Computed values

Q: What does HSE06 give for chromium interstitial migration in O$_{2}$Sn (No. 136) (rutile, q = +3, unpaired electrons: 3) (remark: By the program's test, r2SCAN's top is a crossing of two electronic states, and not a smooth saddle)?
A: The migration barrier (along [0 0 1]) is 1.70 eV.

Q: What does r2SCAN give for V migration by the interstitial mechanism in HfO2 (monoclinic, charge +2, unpaired electrons: 3) (remark: this method missed its lab check)?
A: The migration barrier (along [1 0 1]) is 2.61 eV.

Q: What does CCSD(T) embedded in RPA+ give for nitrogen interstitial migration in CSi (4H, q = -1) (remark: this method missed its lab check)?
A: The migration barrier (within the (0 0 1) plane) is 2.53 eV.

Task: estimate the RPA+ on r²SCAN's orbitals result for the tin–vacancy pair moving on the aluminum sublattice in AlN (q = -2) (remark: this method missed its lab check).
Answer: migration barrier (within the (0 0 1) plane) 2.72 eV

Task: estimate the HSE06 result for the aluminum–vacancy pair moving on the boron sublattice in BN (No. 216) (zinc-blende, q = -3).
Answer: migration barrier (in all three dimensions) 3.36 eV and top of the highest hop in which the guest moves 0.54 eV

Q: What does HSE06 give for tantalum interstitial migration in O$_{3}$SrTi (No. 140) (tetragonal, q = +5)?
A: The migration barrier (in all three dimensions) is 3.51 eV.

Q: What does r2SCAN give for carbon interstitial migration in Nb?
A: The migration barrier (in all three dimensions) is 1.39 eV.